compound  symmetry  method  remark  maximum on-site magnetic moment [μ_B]  saturation magnetic polarisation J_s [T]  modulus of the electron spin polarization P(E_F) [%]
MnTi2O4  Fd-3m  r2SCAN  the magnetic order is undecided  3.86  0.45  93